[r2SCAN+rVV10] Sr₂P [R3̄m]: 3p orbital population per P atom (occupied states) = 5.0, DOS-weighted average of E − EF over occupied P 3p states = -1.87 eV
[DFT (r2SCAN)] ScHf₃Rh₄ [Pmmm]: 3d orbital population per Sc atom (occupied states) = 1.7, DOS-weighted average of E − EF over occupied Sc 3d states = -2.82 eV, 5d orbital population per Hf atom (occupied states) = 2.9, DOS-weighted average of E − EF over occupied Hf 5d states = -3.31 eV, 4d orbital population per Rh atom (occupied states) = 8.3, DOS-weighted average of E − EF over occupied Rh 4d states = -3.34 eV
[DFT (r2SCAN)] RbTaTeO₆ [P3̄1c]: 5p orbital population per Te atom (occupied states) = 1.2, barycentre of the filled part of the Te 5p band referenced to the valence band edge Ev = -4.90 eV, 2p orbital population per O atom (occupied states) = 4.9, barycentre of the filled part of the O 2p band referenced to the valence band edge Ev = -1.87 eV
[r2SCAN+rVV10] ZnMnIn4S8 [Cm]: 3d orbital population per Zn atom (occupied states) = 10, barycentre of the filled part of the Zn 3d band referenced to the valence band edge Ev = -6.39 eV, 3d orbital population per Mn atom (occupied states) = 5.3, barycentre of the filled part of the Mn 3d band referenced to the valence band edge Ev = -2.58 eV, 5s orbital population per In atom (occupied states) = 0.9, barycentre of the filled part of the In 5s band referenced to the valence band edge Ev = -7.03 eV
[DFT (r2SCAN)] BaCa₂RhIn [P4/mmm]: 5p orbital population per In atom (occupied states) = 3.0, DOS-weighted average of E − EF over occupied In 5p states = -1.51 eV
[r2SCAN+U] CuNiRhF₆ [P4₂nm]: 3d orbital population per Cu atom (occupied states) = 9.5, barycentre of the filled part of the Cu 3d band referenced to the valence band edge Ev = -1.19 eV, 3d orbital population per Ni atom (occupied states) = 8.2, barycentre of the filled part of the Ni 3d band referenced to the valence band edge Ev = -4.83 eV, 4d orbital population per Rh atom (occupied states) = 7.3, barycentre of the filled part of the Rh 4d band referenced to the valence band edge Ev = -2.87 eV
[DFT (r2SCAN)] Fe4Pd15Te [P4/mmm]: 3d orbital population per Fe atom (occupied states) = 6.3, DOS-weighted average of E − EF over occupied Fe 3d states = -4.15 eV, 4d orbital population per Pd atom (occupied states) = 9.3, DOS-weighted average of E − EF over occupied Pd 4d states = -2.93 eV, 5s orbital population per Te atom (occupied states) = 1.8, DOS-weighted average of E − EF over occupied Te 5s states = -12.37 eV
[DFT (r2SCAN)] ScNiAlN [P4/nmm]: 3d orbital population per Sc atom (occupied states) = 1.6, DOS-weighted average of E − EF over occupied Sc 3d states = -3.65 eV, 3d orbital population per Ni atom (occupied states) = 8.9, DOS-weighted average of E − EF over occupied Ni 3d states = -2.04 eV, 3p orbital population per Al atom (occupied states) = 2.0, DOS-weighted average of E − EF over occupied Al 3p states = -3.81 eV
[r2SCAN+rVV10] TlInCl₂ [Amm2]: 3p orbital population per Cl atom (occupied states) = 5.4, barycentre of the filled part of the Cl 3p band referenced to the valence band edge Ev = -3.31 eV
[DFT (r2SCAN)] Sc₂GeAs [R3̄m]: 4s orbital population per As atom (occupied states) = 1.6, DOS-weighted average of E − EF over occupied As 4s states = -10.66 eV, 4p orbital population per As atom (occupied states) = 4.0, DOS-weighted average of E − EF over occupied As 4p states = -2.55 eV
[r2SCAN+U] Mg₃Fe₄V₆O₂₄ [P1̄]: 3d orbital population per Fe atom (occupied states) = 5.6, barycentre of the filled part of the Fe 3d band referenced to the valence band edge Ev = -5.61 eV, 3d orbital population per V atom (occupied states) = 2.9, barycentre of the filled part of the V 3d band referenced to the valence band edge Ev = -3.21 eV, 2p orbital population per O atom (occupied states) = 4.9, barycentre of the filled part of the O 2p band referenced to the valence band edge Ev = -2.35 eV
[DFT (r2SCAN)] Mg₂ScUN₄ [P2/m]: 3d orbital population per Sc atom (occupied states) = 1.3, barycentre of the filled part of the Sc 3d band referenced to the valence band edge Ev = -3.24 eV, 6d orbital population per U atom (occupied states) = 1.9, barycentre of the filled part of the U 6d band referenced to the valence band edge Ev = -4.19 eV, 5f orbital population per U atom (occupied states) = 2.7, barycentre of the filled part of the U 5f band referenced to the valence band edge Ev = -1.63 eV
[DFT (r2SCAN)] TaV₅S₂ [Immm]: 5d orbital population per Ta atom (occupied states) = 4.0, DOS-weighted average of E − EF over occupied Ta 5d states = -1.85 eV, 3d orbital population per V atom (occupied states) = 4.0, DOS-weighted average of E − EF over occupied V 3d states = -1.69 eV, 3p orbital population per S atom (occupied states) = 4.4, DOS-weighted average of E − EF over occupied S 3p states = -6.21 eV
[r2SCAN+rVV10] Nd₃N₂SeBr [Pnma]: 4p orbital population per Br atom (occupied states) = 5.4, barycentre of the filled part of the Br 4p band referenced to the valence band edge Ev = -4.36 eV
[r2SCAN+U] K₃TlCu₂F₉ [C2]: 3d orbital population per Cu atom (occupied states) = 9.1, barycentre of the filled part of the Cu 3d band referenced to the valence band edge Ev = -3.96 eV, 2p orbital population per F atom (occupied states) = 5.7, barycentre of the filled part of the F 2p band referenced to the valence band edge Ev = -4.05 eV
[DFT (r2SCAN)] Rh₄Ge₃Si [Pm]: 4d orbital population per Rh atom (occupied states) = 8.4, DOS-weighted average of E − EF over occupied Rh 4d states = -2.86 eV, 4s orbital population per Ge atom (occupied states) = 1.4, DOS-weighted average of E − EF over occupied Ge 4s states = -9.07 eV, 4p orbital population per Ge atom (occupied states) = 2.6, DOS-weighted average of E − EF over occupied Ge 4p states = -3.86 eV